1. orthorhombic Ru3Pd3Al5Ga in Cmm2: r²SCAN volume of the unit cell 328.8 Å³, number of atoms in the cell 24
2. rhombohedral Ge3Si in R-3m: GFN1-xTB (tight binding) unit cell volume (hexagonal axes) 569.8 Å³, number of formula units Z 6
3. tetragonal RbMgBi in P4/nmm: GGA-PBEsol conventional cell volume 210.5 Å³, number of formula units Z 2
4. eta-Zr3Zn3O: r²SCAN conventional cell volume (112 atoms) 1763 Å³
5. cubic Si4GeC3 in P-43m: PET-OMat-S (machine-learned potential) unit-cell volume (Z = 1) 102.9 Å³, volume per atom 12.86 Å³
6. monoclinic AuAg6In2 in C2/m: PET-OMat-S (machine-learned potential) volume of the conventional unit cell 339.8 Å³, number of formula units Z 2, volume per atom 18.88 Å³
7. cubic MoRu2Al in Fm-3m: GGA-PBEsol conventional cell volume 222.0 Å³, number of atoms in the cell 16
8. orthorhombic boron nitride (BN) in Fmm2: DFT-LDA cell volume 69.00 Å³, number of atoms in the cell 8
9. Mg5CdTe3Se3 in Pmm2: GGA-PBEsol volume of the unit cell 279.9 Å³, number of atoms in the cell 12, volume per atom 23.33 Å³
10. monoclinic Cd3BiClI2 in Pm: HSE conventional cell volume (Z = 1) 285.2 Å³
11. monoclinic CrNbTe4 in P2/m: rev-vdW-DF2 cell volume (6 atoms) 156.7 Å³, volume per atom 26.12 Å³
12. TiTaMoCo in Imm2: r²SCAN (remark: doubtful) volume of the unit cell 122.6 Å³, number of formula units Z 2, volume per atom 15.32 Å³